Simulation summary

Q: What does r2SCAN meta-GGA give for rhombohedral SrPdCu2Ga4 [R-3m]?
A: The ρλ product along the least favorable axis is 83.9 ×10⁻¹⁶ Ω m².

Q: What does DFT-LDA give for CdHg2Te3 [P3m1]?
A: The ΔH_f is -0.1 eV per atom.

Q: What does HSE06 hybrid DFT give for ZnAlPSe [R3m]?
A: The BTE-calculated a-axis lattice thermal conductivity κ_L at T = 300 K at the HSE06 level is 26.61 W/m-K, the b-axis lattice thermal conductivity at 300 K (HSE06, phonon BTE) is 26.61 W/m-K, the c-axis lattice thermal conductivity at 300 K from the Boltzmann transport equation with HSE06 is 20.19 W/m-K, the phonon mean free path at 50% cumulative lattice thermal conductivity at 300 K (BTE, HSE06) is 143.7 nm, the average isotopically pure lattice thermal conductivity at 300 K (BTE, HSE06) is 25.81 W/m-K and the 4-phonon scattering normalised by total scattering for heat-transporting modes at 300 K (phonon Boltzmann equation, HSE06 hybrid DFT) is 12.0 %.

Q: What does r2SCAN+U give for CaCrSi4O10 [P4/ncc] (at 300 K)?
A: The frequency at 50% cumulative lattice thermal conductivity for 100 nm grains is 121 cm⁻¹.

Task: estimate the r2SCAN meta-GGA result for tetragonal Ba2MgAg3Zn4 [P-4m2].
Answer: ρλ product along the least favorable axis 27.2 ×10⁻¹⁶ Ω m²

Q: What does r2SCAN meta-GGA give for MnPdAs [Pnma]?
A: The modulus of rigidity is 24 GPa and the modulus of elasticity is 68 GPa.

Task: estimate the r2SCAN meta-GGA result for tetragonal Mn5Ga2Ge [I-4m2] (biaxially strained by -1% in the (001) plane) (remark: not the ground state).
Answer: magnetic moment 0.0 Bohr magnetons per atom

Q: What does r2SCAN+rVV10 give for LiTlZnBr4 [P21/m]?
A: The Zn-site V_zz is -2.62 ×10²¹ V/m², the asymmetry parameter η of the Zn EFG tensor is 0.64, the magnitude of C_Q(Zn) is 7.74 MHz and the highest pure quadrupole resonance frequency of zinc is 2.17 MHz.

Task: estimate the r2SCAN meta-GGA result for orthorhombic TiPTe [Immm].
Answer: ΔH_f -0.8 eV per atom

Q: What does r2SCAN+rVV10 give for monoclinic C5H7N3O3 [P2_1/c]?
A: The ΔH_f is -0.2 eV per atom.

Task: estimate the r2SCAN+rVV10 result for monoclinic Tl3I2Cl [C2/c].
Answer: energy above the hull (EAH) 40 meV/atom, atomisation energy per atom 2.73 eV per atom, mass density 6.52 g/cm^3 and SOC-corrected formation energy -0.764 eV per atom

Q: What does PET-OMat-S (machine-learned potential) give for monoclinic Ag2HgSnSTe3 [Cm] (at a pressure of 2 GPa)?
A: The volume is 31 A^3/atom.

Q: What does PET-OMAD-S (machine-learned potential) give for HfMoTiN3 [P-3m1]?
A: The volume is 10 A^3/atom.

Task: estimate the r2SCAN meta-GGA result for trigonal In4NPSb2 [P3m1].
Answer: volume 27 A^3/atom

Q: What does r2SCAN+rVV10 give for LiBaScTe3 [Cmcm]?
A: The calculated lowest direct bandgap is 1.11 eV and the bandgap calculated with spin–orbit coupling (SOC) is 0.63 eV.

Q: What does r2SCAN+U and HSE06 give for rhombohedral Sr6YCr(BO3)6 [R-3]?
A: The wavenumber of the most intense infrared band is 1196 cm⁻¹, the integrated molar absorption coefficient of the strongest IR band is 7678 km/mol, the combined IR intensity of all vibrational modes is 24489 km/mol and the wavenumber of the highest-lying longitudinal polar phonon is 1351 cm⁻¹.

Q: What does SevenNet-l3i5 (machine-learned potential) give for orthorhombic SbNO [I2_12_12_1]?
A: The volume is 20 A^3/atom.

Task: estimate the r2SCAN+rVV10 result for triclinic C12H12F5NO4Ti [P-1].
Answer: energy above the hull (EAH) 385 meV/atom, atomisation energy per atom 4.86 eV per atom and mass density 1.95 g/cm^3

Q: What does r2SCAN+U+rVV10 give for trigonal TlCuNpBr6 [P-31c]?
A: The minimum copper–bromine bond distance d_min is 2.68 Å, the minimum neptunium–bromine bond distance d_min is 2.77 Å and the minimum thallium–bromine bond distance d_min is 3.22 Å.

Task: estimate the HSE06+BSE result for a freestanding sheet of rhombohedral SnS2 [R-3m] (1 ML).
Answer: binding energy E_bind of the lowest momentum-direct exciton 0.888 eV

Q: What does GGA-PBEsol give for monoclinic Cu2HgGeTe2SSe [Cm] (ε_[001] = -1.2%, uniaxial)?
A: The lowest zone-center optical phonon frequency (negative if imaginary) is 29.27 cm⁻¹.

Task: estimate the r2SCAN meta-GGA result for VWN3 [Fddd].
Answer: ΔH_f -0.7 eV per atom